First-principles data

## CaZn7S5Se3 (P3m1)
PET-OMat-S+D3(BJ) (machine-learned potential) results
volume of the unit cell: 347.1 Å³
number of formula units Z: 1

## AgInSi2As4 (I-4)
r2SCAN results
volume of the unit cell: 376.6 Å³
number of atoms in the cell: 16

## potassium magnesium arsenide KMgAs (#129)
PBEsol results
cell volume V: 157.9 Å³
number of formula units Z: 2

## Cl1 I5 Na6 (#12)
PBEsol results
unit cell volume (24 atoms): 740.6 Å³